Calculated properties

Compound  Symmetry  Method  Result
defect chalcopyrite ZnAl2Te4  -  at 0 K, r2SCAN  largest clamped Pockels coefficient r 3.84 pm/V; clamped n³r in the best direction 75.0 pm/V; largest clamped n³r over the permittivity along the field 7.78 pm/V
RbTlO(CO3)  Pm, no. 6  at 0 K, r2SCAN  largest clamped Pockels coefficient r 10.45 pm/V; clamped n³r in the best direction 71.3 pm/V; largest clamped n³r over the permittivity along the field 5.56 pm/V
TlIO3  R3m, no. 160  at 0 K, r2SCAN  largest clamped Pockels coefficient r 4.63 pm/V; clamped n³r in the best direction 36.5 pm/V; largest clamped n³r over the permittivity along the field 2.92 pm/V
CuPt-ordered Ga0.5Al0.5As  R3m, no. 160  at 0 K, r2SCAN  largest clamped Pockels coefficient r 2.12 pm/V; clamped n³r over the permittivity along the field in the best direction 5.52 pm/V; largest clamped n³r 65.2 pm/V
BaPbW2O8  I-4, no. 82  at 0 K, r2SCAN  largest clamped Pockels coefficient r 6.70 pm/V; clamped n³r in the best direction 51.5 pm/V; largest clamped n³r over the permittivity along the field 1.92 pm/V
Sr3Bi2O3Te3  R3m, no. 160  at 0 K, r2SCAN+rVV10  largest clamped Pockels coefficient r 18.42 pm/V; largest clamped n³r 398.5 pm/V; clamped n³r over the permittivity along the field in the best direction 26.50 pm/V
BaPbBr3Cl  P21/m, no. 11  at 0 K, the Pockels tensor  largest clamped Pockels coefficient r 0.00 pm/V; largest clamped n³r over the permittivity along the field 0.00 pm/V; clamped n³r in the best direction 0.0 pm/V
Li2VSbO6  R3, no. 146  at 0 K, r2SCAN+rVV10  largest clamped Pockels coefficient r 21.94 pm/V; clamped n³r in the best direction 320.7 pm/V; largest clamped n³r over the permittivity along the field 9.14 pm/V
AgGaGeS4  I-4, no. 82  at 0 K, r2SCAN  largest clamped Pockels coefficient r 4.59 pm/V; largest clamped n³r 63.3 pm/V; clamped n³r over the permittivity along the field in the best direction 7.46 pm/V
CaPbTi2O6  R3, no. 146  at 0 K, r2SCAN+rVV10  largest clamped Pockels coefficient r 29.06 pm/V; clamped n³r in the best direction 404.7 pm/V; largest clamped n³r over the permittivity along the field 8.35 pm/V
Zn4N2BrCl  P21  at 0 K, r2SCAN  largest clamped Pockels coefficient r 6.98 pm/V; clamped n³r in the best direction 70.7 pm/V; largest clamped n³r over the permittivity along the field 2.38 pm/V
LiBaPO4  P31c, no. 159  at 0 K, r2SCAN  largest clamped Pockels coefficient r 2.27 pm/V; clamped n³r in the best direction 10.3 pm/V; largest clamped n³r over the permittivity along the field 1.19 pm/V